At the DFT-r2SCAN level, YZrF7 in P2_1, monoclinic shows a powder SHG coefficient of 0.04 pm/V, a maximum SHG coefficient d for parallel pump and harmonic polarizations of 0.06 pm/V and a Miller's delta of 0.020 pm/V.
According to DFT-r2SCAN, Cs3B6H12S4Br in P6_3mc, hexagonal has a powder SHG coefficient of 0.21 pm/V, a maximum SHG coefficient d for parallel pump and harmonic polarizations of 0.49 pm/V and a Miller's delta of 0.029 pm/V.
According to DFT-r2SCAN, 2H-gallium monoarsenide has a powder SHG coefficient of 52.1 pm/V, a maximum SHG coefficient d for parallel pump and harmonic polarizations of 119 pm/V and a Miller's delta of 0.051 pm/V.
At the DFT-r2SCAN level, half-Heusler TiPdSn in F-43m shows a powder SHG coefficient of 25.3 pm/V, a maximum SHG coefficient d for parallel pump and harmonic polarizations of 34.6 pm/V, an index of refraction of 4.658 and a Miller's delta of 0.003 pm/V.
At the DFT-r2SCAN level, Zn2GeSiP4 in I-4, tetragonal shows a powder SHG coefficient of 57.0 pm/V, a maximum SHG coefficient d for parallel pump and harmonic polarizations of 77.9 pm/V and a Miller's delta of 0.077 pm/V.
At the DFT-r2SCAN level, ScGaO3 in P6_3cm, hexagonal shows a powder SHG coefficient of 0.65 pm/V, a maximum SHG coefficient d for parallel pump and harmonic polarizations of 1.19 pm/V and a Miller's delta of 0.021 pm/V.
According to DFT-r2SCAN, YAlCO in P63mc has a powder SHG coefficient of 16.6 pm/V, a maximum SHG coefficient d for parallel pump and harmonic polarizations of 30.1 pm/V and a Miller's delta of 0.088 pm/V.
At the DFT-r2SCAN level, wurtzite boron monophosphide shows a powder SHG coefficient of 4.31 pm/V, a maximum SHG coefficient d for parallel pump and harmonic polarizations of 5.11 pm/V and a Miller's delta of 0.010 pm/V.
At the DFT-r2SCAN level, Bi4V2O11 in Cm, monoclinic shows a powder SHG coefficient of 6.28 pm/V, a maximum SHG coefficient d for parallel pump and harmonic polarizations of 8.42 pm/V and a Miller's delta of 0.088 pm/V.
According to DFT-r2SCAN, Pb3Zn3WO6(PO4)2 in P321, trigonal has a powder SHG coefficient of 2.13 pm/V, a maximum SHG coefficient d for parallel pump and harmonic polarizations of 3.08 pm/V and a Miller's delta of 0.077 pm/V.
According to DFT-r2SCAN, PbBAsO5 in P3_1, trigonal has a powder SHG coefficient of 1.10 pm/V, a maximum SHG coefficient d for parallel pump and harmonic polarizations of 1.56 pm/V and a Miller's delta of 0.056 pm/V.
According to DFT-r2SCAN, β-barium metaborate has a powder SHG coefficient of 1.70 pm/V, a maximum SHG coefficient d for parallel pump and harmonic polarizations of 2.46 pm/V and a Miller's delta of 0.351 pm/V.
At the DFT-r2SCAN level, Ga7S10 in R32 shows a powder SHG coefficient of 2.34 pm/V, a maximum SHG coefficient d for parallel pump and harmonic polarizations of 3.39 pm/V and a Miller's delta of 0.031 pm/V.
According to DFT-r2SCAN, GaAl2(PO4)3 in C2, monoclinic has a powder SHG coefficient of 0.41 pm/V, a maximum SHG coefficient d for parallel pump and harmonic polarizations of 0.64 pm/V and a Miller's delta of 0.145 pm/V.
At the DFT-r2SCAN level, CaTi2O5 in C2, monoclinic shows a powder SHG coefficient of 5.41 pm/V, a maximum SHG coefficient d for parallel pump and harmonic polarizations of 11.4 pm/V and a Miller's delta of 0.093 pm/V.
According to DFT-r2SCAN, BeGeAsP in Cc has a powder SHG coefficient of 34.1 pm/V, a maximum SHG coefficient d for parallel pump and harmonic polarizations of 58.3 pm/V and a Miller's delta of 0.042 pm/V.